{"formula": "ZrTa2B6", "sg": "#191", "xc": "DFT-r2SCAN", "unit cell volume [Å³]": 85.23, "number of atoms in the cell": 9}
{"formula": "Y2Co12Ni5", "sg": "C2/m", "xc": "DFT-r2SCAN", "unit cell volume [Å³]": 475.4, "number of atoms in the cell": 38}
{"formula": "Ti5Pd", "sg": "#65", "xc": "PET-OMAD-S (machine-learned potential)", "unit cell volume [Å³]": 191.5, "number of formula units Z": 2}
{"formula": "Rh3P3I5F", "sg": "#157", "xc": "r²SCAN+D3(BJ)-ATM+SOC", "unit cell volume [Å³]": 294.6, "number of atoms in the cell": 12}
{"formula": "MoC2", "sg": "#180", "xc": "DFT-r2SCAN", "unit cell volume (9 atoms) [Å³]": 78.80}
{"formula": "SrPtAuAl5", "sg": "#44", "xc": "DFT-r2SCAN", "unit cell volume [Å³]": 308.0, "number of formula units Z": 2, "volume per atom [Å³]": 19.25}
{"formula": "AuAsTe2", "sg": "#156", "xc": "DFT-HSE06", "unit cell volume (Z = 1) [Å³]": 111.4}
{"formula": "TiAl12", "sg": "#87", "xc": "DFT-r2SCAN", "unit cell volume (26 atoms) [Å³]": 412.9}
{"formula": "Hf2Zr3S10", "sg": "#12", "xc": "DFT-PBE", "unit cell volume [Å³]": 597.2, "number of formula units Z": 2}
{"formula": "Ba2Lu2S5", "sg": "#46", "xc": "SevenNet-0 (machine-learned potential)", "unit cell volume (36 atoms) [Å³]": 1077}
{"formula": "Mg2PtSi", "sg": "#194", "xc": "HISS", "unit cell volume (8 atoms) [Å³]": 133.3}
{"formula": "Na2NiF6", "sg": "#225", "xc": "DFT-PBE", "unit cell volume (Z = 4) [Å³]": 454.5, "volume per atom [Å³]": 12.62}